First-principles data

When LiCu3Ti2O6 (C2/m) is calculated with vdW-DF-cx, the cell volume V is 264.2 Å³ and the number of formula units Z is 2.
We ran LDA on Sr₂AuAs (Fm-3m) and found that its volume of the unit cell (Z = 4) is 406.3 Å³.
When Sr₂GeO₄ (P2₁/m) is calculated with PET-OMAD-S+D3(BJ) (machine-learned potential), the volume of the unit cell is 209.5 Å³, the number of atoms in the cell is 14 and the volume per atom is 14.96 Å³.
When Hf₃Ti₂Co₂Pd₁₃ (P4/mmm) is calculated with r2SCAN, the unit cell volume (20 atoms) is 299.4 Å³.
We ran r²SCAN+rVV10 on VSb₂Te₄ (R-3m) and found that its cell volume V (hexagonal axes, 21 atoms) is 634.2 Å³.
We ran LDA on HfZnAl2 (P4/mmm) and found that its unit cell volume is 63.02 Å³ and its number of atoms in the cell is 4.
We ran r2SCAN on FeCo₄Ga (P3m1) and found that its unit cell volume (Z = 1) is 68.70 Å³.
We ran r2SCAN on Ag2PdF4 (I4/mmm) and found that its volume of the unit cell (Z = 2) is 209.9 Å³ and its volume per atom is 14.99 Å³.
We ran MACE-MPA-0+D3(BJ) (machine-learned potential) on MgCd₂HgTe₄ (P3m1) and found that its cell volume V is 277.4 Å³ and its number of atoms in the cell is 8.
We ran MACE-MPA-0 (machine-learned potential) on Ga2AlInP4 (Pm) and found that its unit cell volume is 357.0 Å³ and its number of formula units Z is 2.
We ran PBEsol on tetragonal GeS₂ (I-42d) and found that its unit-cell volume is 280.3 Å³ and its number of atoms in the cell is 12.
We ran HSE06 on Li₄CuAsBrCl (Imm2) and found that its cell volume (Z = 2) is 358.3 Å³.